Computed values

RaMg$_2$Se$_3$ (Immm) by PET-MAD-S 1.6 (machine-learned potential) → cell volume V (Z = 2) 329.8 Å³
Ti$_3$AlN$_4$ (R-3m) by DFT (LDA) → cell volume V (hexagonal axes, Z = 3) 212.7 Å³
NaBeSnF$_7$ (P2$_1$/c) by r²SCAN+rVV10 → cell volume V (40 atoms) 652.0 Å³
BSbO4 (I-4) by MACE-MPA-0 (machine-learned potential) → cell volume V (Z = 2) 163.2 Å³, volume per atom 13.60 Å³
CuMn$_2$F$_6$ (Cc) by r²SCAN+U → cell volume V 421.2 Å³, number of formula units Z 4
TiMoN$_2$ (P6$_3$/mmc) by r²SCAN+SOC → cell volume V 78.44 Å³, number of formula units Z 2
CoAsP$_2$ (Immm) by r²SCAN+rVV10 → cell volume V (32 atoms) 483.8 Å³
LiAcSiO4 (I-4) by DFT-HSE06 → cell volume V (Z = 2) 184.8 Å³, volume per atom 13.20 Å³
Cs$_4$Ge(P$_2$Se$_6$)$_2$ (Pca2$_1$) by vdW-DF3-opt2 → cell volume V (Z = 4) 2606 Å³
ordered CdS$_{0.25}$Se$_{0.5}$Te$_{0.25}$ (Amm2) by DFT-r2SCAN → cell volume V 471.3 Å³, number of atoms in the cell 16, volume per atom 29.46 Å³
LaZrNi$_4$Ga$_2$ (P-6m2) by MACE-MPA-0 (machine-learned potential) → cell volume V (8 atoms) 130.2 Å³, volume per atom 16.28 Å³
RbSi (P-43n) by DFT-r2SCAN → cell volume V (64 atoms) 2247 Å³, volume per atom 35.11 Å³
Sr$_2$NiCu (R3m) by DFT-PBEsol → cell volume V (hexagonal axes, Z = 3) 345.1 Å³
LiMo$_3$Se$_3$ (P6$_3$/m) by DFT-r2SCAN → cell volume V 312.6 Å³, number of atoms in the cell 14
triclinic BaHfSnTe₅ (P1̄, #2) by DFT-r2SCAN → cell volume V (64 atoms) 2343 Å³
LiFe2F5 (Fddd) by r²SCAN+U → cell volume V 871.0 Å³, number of formula units Z 8, volume per atom 13.61 Å³